First-principles data

Task: estimate the r2SCAN meta-GGA result for CaBi<sub>4</sub>O<sub>8</sub> (space group P-1).
Answer: volume of the unit cell 222.2 Å³ and number of formula units Z 1

Q: What does DFT (PBE) give for LiNa2SbI6 (space group P4/m)?
A: The volume of the unit cell (Z = 1) is 399.2 Å³ and the volume per atom is 39.92 Å³.

Q: What does MACE-MPA-0 (machine-learned potential) give for K<sub>2</sub>TaNbSe<sub>6</sub> (space group Pmm2)?
A: The volume of the unit cell (10 atoms) is 291.5 Å³.

Task: estimate the DFT (PBEsol) result for ordered AlP<sub>0.2</sub>As<sub>0.8</sub> (space group R3m).
Answer: volume of the unit cell (hexagonal axes, 30 atoms) 672.2 Å³

Task: estimate the r2SCAN meta-GGA result for hexagonal Laves phase HfAl<sub>2</sub>.
Answer: volume of the unit cell (12 atoms) 205.2 Å³

Task: estimate the r2SCAN meta-GGA result for TiWO<sub>5</sub> (space group Pmm2).
Answer: volume of the unit cell (14 atoms) 184.2 Å³

Q: What does TM give for Mg<sub>4</sub>BC (space group P3m1)?
A: The volume of the unit cell is 86.78 Å³ and the number of atoms in the cell is 6.

Task: estimate the r2SCAN meta-GGA result for Sn<sub>3</sub>SiO<sub>8</sub> (space group Cmmm).
Answer: volume of the unit cell 262.8 Å³ and number of formula units Z 2

Q: What does r2SCAN meta-GGA give for Sr<sub>3</sub>MnNi<sub>2</sub>O<sub>9</sub> (space group P-3m1)?
A: The volume of the unit cell (Z = 1) is 165.4 Å³.

Q: What does PBE+D3(BJ) give for CuAlH<sub>4</sub> (space group Cmmm)?
A: The volume of the unit cell (Z = 2) is 95.17 Å³.

Q: What does r2SCAN meta-GGA give for Sr3SnO4 (space group Amm2)?
A: The volume of the unit cell is 273.5 Å³, the number of atoms in the cell is 16 and the volume per atom is 17.09 Å³.

Task: estimate the PET-MAD-S 1.6 (machine-learned potential) result for Ca2OPo (space group P4/nmm).
Answer: volume of the unit cell (Z = 2) 189.8 Å³

Task: estimate the DFT (PBEsol) result for TiRu<sub>5</sub>Si<sub>4</sub> (space group P4/mmm).
Answer: volume of the unit cell 126.8 Å³ and number of atoms in the cell 10

Task: estimate the HISS result for Ti2As (space group I4/mmm).
Answer: volume of the unit cell 186.4 Å³, number of formula units Z 4 and volume per atom 15.53 Å³

Q: What does r2SCAN meta-GGA give for AuZnSb<sub>2</sub> (space group Cm)?
A: The volume of the unit cell (8 atoms) is 187.1 Å³ and the volume per atom is 23.39 Å³.

Q: What does PET-OMat-S (machine-learned potential) give for GaAl<sub>5</sub>PSb<sub>3</sub>As<sub>2</sub> (space group Pm)?
A: The volume of the unit cell (12 atoms) is 314.8 Å³.

Q: What does CHGNet 0.3.0 (machine-learned potential) give for Ca<sub>4</sub>FePtO<sub>8</sub> (space group Cmmm)?
A: The volume of the unit cell (28 atoms) is 361.8 Å³.

Task: estimate the TPSS result for CdTe.
Answer: volume of the unit cell (Z = 4) 289.0 Å³

Q: What does r2SCAN meta-GGA give for Cr3Si-type Mo<sub>3</sub>Sn?
A: The volume of the unit cell (Z = 2) is 132.1 Å³ and the volume per atom is 16.51 Å³.

Q: What does DFT (PBEsol) give for MnFeCo<sub>4</sub>Ga<sub>2</sub> (space group P4/mmm)?
A: The volume of the unit cell is 89.44 Å³, the number of atoms in the cell is 8 and the volume per atom is 11.18 Å³.

Task: estimate the DFT (PBEsol) result for Pb5S4Se (space group I4/mmm).
Answer: volume of the unit cell 525.2 Å³ and number of atoms in the cell 20

Q: What does r2SCAN+U give for Li<sub>3</sub>Mg<sub>2</sub>Mo<sub>3</sub>O<sub>8</sub> (space group I2<sub>1</sub>3)?
A: The volume of the unit cell is 634.9 Å³ and the number of atoms in the cell is 64.

Q: What does MACE-MPA-0 (machine-learned potential) give for hexagonal ZnTe (space group P6<sub>3</sub>mc)?
A: The volume of the unit cell is 119.7 Å³ and the number of atoms in the cell is 4.

Q: What does HSE06 hybrid DFT give for KHBr<sub>2</sub> (space group R-3m)?
A: The volume of the unit cell (hexagonal axes, 12 atoms) is 449.0 Å³ and the volume per atom is 37.41 Å³.

Q: What does r2SCAN meta-GGA give for HfPt<sub>5</sub>Ga (space group P4/mmm)?
A: The volume of the unit cell (7 atoms) is 113.8 Å³.

Q: What does DFT (PBE) give for ZrSi2N4 (space group P21/m)?
A: The volume of the unit cell (Z = 2) is 176.7 Å³.

Q: What does r2SCAN meta-GGA give for In6N4PAs (space group P3m1)?
A: The volume of the unit cell (12 atoms) is 227.8 Å³.

Q: What does DFT (PBEsol) give for epsilon-Fe<sub>3</sub>C?
A: The volume of the unit cell is 77.36 Å³, the number of atoms in the cell is 8 and the volume per atom is 9.670 Å³.

Q: What does HSE06 hybrid DFT give for Ag<sub>3</sub>VO<sub>4</sub> (space group C2/c)?
A: The volume of the unit cell (Z = 4) is 493.1 Å³ and the volume per atom is 15.41 Å³.

Q: What does r2SCAN meta-GGA give for VCo<sub>3</sub>Se<sub>4</sub> (space group P-43m)?
A: The volume of the unit cell (8 atoms) is 148.6 Å³.

Task: estimate the r2SCAN meta-GGA result for HfTi2GeC4 (space group P3m1).
Answer: volume of the unit cell (Z = 1) 107.6 Å³

Q: What does r2SCAN meta-GGA give for TaRhCu (space group Pnma)?
A: The volume of the unit cell is 174.4 Å³ and the number of formula units Z is 4.